DFT results

We ran HSE on RuIrO4 (space group I41md) and found that its cell volume (24 atoms) is 247.6 Å³ and its volume per atom is 10.32 Å³.

We ran optB86b-vdW on W2MoTe6 (space group Cmcm) and found that its cell volume (Z = 4) is 914.4 Å³.

When Pt3SSe5 (space group P3m1) is calculated with rev-vdW-DF2, the cell volume (Z = 1) is 187.8 Å³.

We ran r²SCAN+rVV10 on RbY2SbS5 (space group P21/c) and found that its cell volume is 949.3 Å³ and its number of atoms in the cell is 36.

When Ta2RuV2N5 (space group P3m1) is calculated with GGA-PBEsol, the cell volume is 96.59 Å³ and the number of formula units Z is 1.

We ran r²SCAN on ordered Mg0.5Hg0.5Te (space group Pmn21) and found that its cell volume is 276.9 Å³, its number of atoms in the cell is 8 and its volume per atom is 34.61 Å³.

When CdSnSSe (space group P-6m2) is calculated with HISS+SOC, the cell volume is 190.7 Å³, the number of atoms in the cell is 8 and the volume per atom is 23.83 Å³.

We ran r²SCAN on PtIn10 (space group P4/mmm) and found that its cell volume (11 atoms) is 277.6 Å³ and its volume per atom is 25.24 Å³.

We ran PET-MAD-S 1.6 (machine-learned potential) on CaLa3Pt2Si2 (space group Pm) and found that its cell volume is 202.5 Å³, its number of atoms in the cell is 8 and its volume per atom is 25.31 Å³.

We ran r²SCAN on Ba3Sr4O7 (space group Immm) and found that its cell volume is 531.4 Å³ and its number of atoms in the cell is 28.

When InAl2Se3 (space group C2/m) is calculated with PET-OMat-S+D3(BJ) (machine-learned potential), the cell volume is 631.9 Å³ and the number of atoms in the cell is 24.

We ran PET-OMat-S (machine-learned potential) on MnFeTe2 (space group P-3m1) and found that its cell volume is 77.51 Å³ and its number of formula units Z is 1.